Crystal	Space group	Theory	Result
Fe4Pt5	I4/mmm	DFT (r2SCAN)	cell volume (18 atoms) 255.8 Å³
AlAsO4 (aluminium arsenate)	Cmcm	DFT (r2SCAN)	volume of the conventional unit cell (Z = 4) 251.3 Å³
KScO2	R-3m	DFT-PBEsol	unit cell volume (hexagonal axes) 162.0 Å³; number of atoms in the cell 12
LaYPtPd	F-43m	rVV10	volume of the unit cell (16 atoms) 380.6 Å³
La2Te2S	R-3m	r²SCAN+D3(BJ)	conventional cell volume (hexagonal axes, Z = 3) 531.3 Å³
Bi2RuFeO6	C2/m	DFT-PBEsol	volume of the unit cell (20 atoms) 242.4 Å³; volume per atom 12.12 Å³
MoSi2-type OsAl2	-	PBE0	unit cell volume (Z = 2) 82.32 Å³; volume per atom 13.72 Å³
ScSb3Se3Te3	Pm	r²SCAN+rVV10+SOC	conventional cell volume (Z = 1) 295.7 Å³
Sc6FeTe2	P-62m	DFT (r2SCAN)	cell volume V (Z = 1) 198.4 Å³
YAu2Sn	I4/mmm	r²SCAN-L	unit-cell volume (Z = 2) 174.4 Å³
LiHSe	Pmc21	PET-OMAD-S+D3(BJ) (machine-learned potential)	conventional cell volume (12 atoms) 194.6 Å³
Pd2SnSe3	P-3m1	DFT (r2SCAN)	unit-cell volume (Z = 2) 254.9 Å³
Sr13Ca2	P-1	DFT (r2SCAN)	volume of the unit cell (Z = 1) 821.2 Å³; volume per atom 54.75 Å³
Li2BaAs	Pmmn	r²SCAN+rVV10	conventional cell volume 193.0 Å³; number of atoms in the cell 8
LaRhGe	P4/nmm	PET-OMat-S (machine-learned potential)	conventional cell volume (6 atoms) 132.3 Å³
TiMoCSi	R3m	DFT (r2SCAN)	cell volume (hexagonal axes, 12 atoms) 156.7 Å³; volume per atom 13.05 Å³
HfZr3S8	Amm2	DFT-PBEsol	volume of the conventional unit cell (24 atoms) 478.4 Å³
SiGe7	P-43m	DFT (LDA)	unit cell volume 172.1 Å³; number of atoms in the cell 8
HfCoSi	P4/nmm	DFT-PBEsol	cell volume 85.70 Å³; number of atoms in the cell 6
Cu2S (cuprous sulfide)	C2/c	DFT (r2SCAN)	volume of the conventional unit cell (36 atoms) 584.3 Å³
MgZnSn2P4O16	C2/m	DFT-PBEsol	unit cell volume 554.8 Å³; number of formula units Z 2
Hf5Te6Se2	C2/m	DFT (r2SCAN)	unit cell volume (26 atoms) 727.6 Å³; volume per atom 27.99 Å³
ErPdSb	F-43m	PET-OMat-S (machine-learned potential)	cell volume (12 atoms) 282.5 Å³
Ba3Ru(CN)3	P63/m	DFT (r2SCAN)	conventional cell volume (20 atoms) 431.4 Å³
In3GaP3As	Cm	SevenNet-0 (machine-learned potential)	cell volume 409.4 Å³; number of atoms in the cell 16
BeZnSi2As4	I-4	DFT (r2SCAN)	volume of the conventional unit cell 322.9 Å³; number of atoms in the cell 16
Cs7MgPd4I24	Cm	DFT (r2SCAN)	unit-cell volume 3028 Å³; number of atoms in the cell 72
BTaO4	F-43m	DFT-PBEsol	volume of the conventional unit cell 441.0 Å³; number of atoms in the cell 24
6H-BaTcO3	P63/mmc	r²SCAN+rVV10	unit-cell volume (30 atoms) 402.0 Å³
CuAlTe2 (copper aluminum telluride)	Cmmm	DFT (r2SCAN)	unit cell volume (Z = 4) 461.8 Å³
K3AlP2	Ibam	DFT (r2SCAN)	cell volume V (24 atoms) 693.6 Å³
Pt2Pd2Cd	Immm	optPBE-vdW	conventional cell volume 164.5 Å³; number of formula units Z 2; volume per atom 16.45 Å³